Calculated properties

- Hf2SnN4 [Fd-3m], temperature: 300, bands: hse06, doping: 19: Boltzmann transport with scattering in proportion to the density of states (r2SCAN's bands fitted to HSE06's, with spin-orbit coupling) Seebeck coefficient with 10¹⁹ electrons per cm³ at 300 K, with scattering in proportion to the density of states -61 μV/K, Seebeck coefficient with 10¹⁹ holes per cm³ at 300 K, with scattering in proportion to the density of states 269 μV/K